First-principles data

| compound | symmetry | functional | remark | result |
|---|---|---|---|---|
| NASICON-type silver zirconium phosphate | - | r2SCAN meta-GGA | - | energy above hull (E_hull) 0.0 meV per atom; energy of cohesion 6.00 eV atom⁻¹; ρ_calc 3.68 g/cm³ |
| AgCrF6 | #2 | r²SCAN+U+rVV10 | - | energy above hull (E_hull) 0.0 meV per atom; ρ_calc 4.59 g/cm³ |
| C10H11MnO3 | #11 | r²SCAN+rVV10 | - | energy above hull (E_hull) 246 meV per atom; energy of cohesion 4.86 eV atom⁻¹; ρ_calc 1.65 g/cm³ |
| In2TaBr6 | #2 | r²SCAN+rVV10 | - | energy above hull (E_hull) 67 meV per atom; energy of cohesion 3.38 eV atom⁻¹; ρ_calc 5.29 g/cm³; SOC-corrected formation energy -0.875 eV atom⁻¹ |
| Ra2YCu2CoO7 | #47 | r²SCAN+U | Two compounds that might be among its lowest competing phases, Ra14Y7Cu20O42 (structure by analogy, space group P1, with 83 atoms in its primitive cell) and Ra8Co7O21 (structure by analogy, space group Fdd2, with 72 atoms in its primitive cell), went uncalculated, so the energy above the hull may be too low | energy above hull (E_hull) 38 meV per atom |
| Na2CaTeS4 | #74 | r2SCAN meta-GGA | - | energy above hull (E_hull) 82 meV per atom; energy of cohesion 3.44 eV atom⁻¹; ρ_calc 3.14 g/cm³; SOC-corrected formation energy -1.139 eV atom⁻¹ |
| RbMg(CO3)F | #189 | r2SCAN meta-GGA | - | energy above hull (E_hull) 0.0 meV per atom; energy of cohesion 5.23 eV atom⁻¹; ρ_calc 3.40 g/cm³ |
| CsKAuH3 | #194 | r2SCAN meta-GGA | - | energy above hull (E_hull) 45 meV per atom; energy of cohesion 2.27 eV atom⁻¹; ρ_calc 4.56 g/cm³; SOC-corrected formation energy -0.277 eV atom⁻¹ |
| RbMoBr6 | #15 | r²SCAN+U+rVV10 | - | energy above hull (E_hull) 112 meV per atom; ρ_calc 4.20 g/cm³ |
| KUNbO6 | #62 | r2SCAN meta-GGA | - | energy above hull (E_hull) 0.0 meV per atom; energy of cohesion 6.35 eV atom⁻¹; ρ_calc 5.90 g/cm³; SOC-corrected formation energy -3.056 eV atom⁻¹ |
| FeSn2F11 | #72 | r²SCAN+U | - | energy above hull (E_hull) 99 meV per atom; ρ_calc 4.61 g/cm³; SOC-corrected formation energy -2.536 eV atom⁻¹ |
| Tl2BiInCl6 | #146 | r²SCAN+rVV10 | - | energy above hull (E_hull) 100 meV per atom; energy of cohesion 2.95 eV atom⁻¹; ρ_calc 5.14 g/cm³; SOC-corrected formation energy -1.088 eV atom⁻¹ |